Simulation summary

* SeTeW [P-6m2]: rev-vdW-DF2 volume of the conventional unit cell 137.5 Å³, number of atoms in the cell 6, volume per atom 22.92 Å³
* YIn2 [P4/nmm]: PBEsol volume of the conventional unit cell (Z = 2) 152.1 Å³